Calculated properties

| Formula | Symmetry | System | Functional | Remark | Result | measured |
|---|---|---|---|---|---|---|
| MgZn$_7$Se$_8$ | F$\bar{4}$3m | Zn-site Li, crystallographic site 4b, atomic coordinates (0.5, 0.5, 0.5) | r²SCAN with HSE06 band edges | - | charge-state transition level (-/0) referenced to the VBM 0.13 eV; charge-state transition level (-/0) under the CBM 2.36 eV | - |
| RaSr$_2$Se$_3$ | P$\bar{3}$m1 | under biaxial strain of +2% in the (11$\bar{2}$0) plane, other dimensions fixed | vdW-DF2 | - | strain energy 7.238 meV/atom; half-trace of the in-plane stress tensor (compression negative) 1.595 GPa | - |
| Cs$_2$SeS$_4$ | C2/m | - | r²SCAN+rVV10 | - | hull distance 28 meV/atom; crystal binding energy relative to isolated atoms 3.11 eV per atom; density 3.71 g/cc | - |
| Ag$_3$VSe$_2$S$_2$ | Cmm2 | - | r²SCAN + spin-orbit coupling | The undoped crystal's own electrons and holes change the coefficient by 10 μV/K or more up to 10¹⁸ per cm³ at 600 K and up to 10¹⁹ at 900 K, and the second set's often at heavier doping and lower temperature too. Those values hang on the gap, and on giving electrons and holes the same relaxation time. r2SCAN usually makes a gap too narrow. HSE06 gives these bands a gap of 1.57 eV | intrinsic Seebeck coefficient along the a axis at 600 K 562 μV/K; intrinsic Seebeck coefficient along the a axis at 900 K 412 μV/K; thermoelectric power of the undoped crystal parallel to the b axis at 600 K 574 μV/K; thermoelectric power of the undoped crystal parallel to the b axis at 900 K 424 μV/K; intrinsic Seebeck coefficient along the c axis at 600 K 562 μV/K; intrinsic Seebeck coefficient along the c axis at 900 K 416 μV/K | - |
| TaWMoP$_3$ | Cm | - | GGA-PBEsol | - | lowest zone-center optical phonon frequency (negative if imaginary) 127.7 1/cm; electron-phonon coupling parameter 0.326; 300 K electron mean free path 7.410 nm | - |
| F$\bar{4}$3m ZnTe(100) on top of F$\bar{4}$3m InAs(100), fit 3 | - | - | r²SCAN+rVV10 with HSE06 band edges | - | valence-band edge of ZnTe above that of InAs 0.14 eV | - |
| KInSnCl$_4$ | I4mm | - | r²SCAN+rVV10 | - | in-plane electron effective mass m*$_{ab}$ 0.32 m0; electron effective mass along the c axis 18 m0 | - |
| Mg$_6$RhAg | I4/mmm | - | PET-OMat-S (machine-learned potential) | - | modulus of rigidity (Hill average) 26.05 GPa; polycrystalline Young's modulus (Hill) 66.84 GPa; elastic stiffness c11 98.90 GPa; elastic stiffness c12 19.87 GPa; elastic stiffness c13 44.21 GPa; elastic stiffness c33 54.79 GPa | - |
| Hf$_2$IrB$_2$ | P4/mbm | - | r²SCAN | - | smallest boron–boron separation d$_{min}$ 1.88 Å; minimum iridium–boron bond distance d$_{min}$ 2.41 Å; minimum hafnium–boron bond distance d$_{min}$ 2.53 Å | - |
| marcasite ruthenium diphosphide | - | - | GW (G0W0@r²SCAN) | - | calculated E$_g$ 0.98 eV | optical gap = 0.8 eV (298 K) |
| Sn$_5$STe$_4$ | R$\bar{3}$m | - | MACE-MPA-0 (machine-learned potential) | - | lowest zone-center optical phonon frequency (negative if imaginary) -37.27 1/cm | - |
| Ti$_4$Mo$_2$C$_3$P$_3$ | C2/c | - | r²SCAN | - | worst-axis resistivity scaling figure of merit ρ$_0$ × λ 28.4 ×10⁻¹⁶ Ω m² | - |